Calculated properties

formula, symmetry, theory, states at the Fermi level per eV per atom of its element (Zr 4d), states at the Fermi level per eV per atom of its element (Ir 5d)
rhombohedral Zr3Ir4, R-3, r2SCAN meta-GGA, 0.52, 0.55